Calculated properties

compound & symmetry & case & theory & remark & result \\
\hline
tetragonal MgHg$_{2}$Cd$_{2}$Te$_{5}$ & I$\bar{4}$m2 & p-type transport & HSE06 + spin-orbit coupling & - & maximum power factor per unit relaxation time (PF/τ) at room temperature 4.8 ×10¹⁰ W/(m K² s); maximum power factor per unit relaxation time (PF/τ) at 600 K 12 ×10¹⁰ W/(m K² s); maximum power factor per unit relaxation time (PF/τ) at 900 K 20 ×10¹⁰ W/(m K² s) \\
rhombohedral MgTi$_{4}$(PO$_{4}$)$_{6}$ & R$\bar{3}$ & free carriers (electrons) & HSE06 + spin-orbit coupling & The electrons are so heavy that they may hop rather than move in bands, which the calculation assumes & maximum power factor per unit relaxation time (PF/τ) at room temperature 2.6 ×10¹⁰ W/(m K² s); maximum power factor per unit relaxation time (PF/τ) at 600 K 3.4 ×10¹⁰ W/(m K² s); maximum power factor per unit relaxation time (PF/τ) at 900 K 3.5 ×10¹⁰ W/(m K² s) \\
Ba4ZrTi3O12 & I4mm & electrons & HSE06 + spin-orbit coupling & - & peak relaxation-time-normalized power factor at room temperature with S at least 100 μV K⁻¹ in absolute value 7.3 ×10¹⁰ W/(m K² s) \\
monoclinic Sr$_{2}$ZnSbP & P2$_{1}$/m & free carriers (electrons) & r²SCAN + spin-orbit coupling & The undoped crystal's own electrons and holes change the coefficient by 10 μV/K or more up to 10¹⁸ per cm³ at 600 K and up to 10¹⁹ at 900 K, and the second set's often at heavier doping and lower temperature too. Those values, of which some even have their sign reversed, hang on the gap, and on giving electrons and holes the same relaxation time. r2SCAN usually makes a gap too narrow. HSE06 gives these bands a gap of 0.97 eV & maximum power factor per unit relaxation time (PF/τ) at room temperature 13 ×10¹⁰ W/(m K² s); maximum power factor per unit relaxation time (PF/τ) at 600 K 28 ×10¹⁰ W/(m K² s); maximum power factor per unit relaxation time (PF/τ) at 900 K 40 ×10¹⁰ W/(m K² s) \\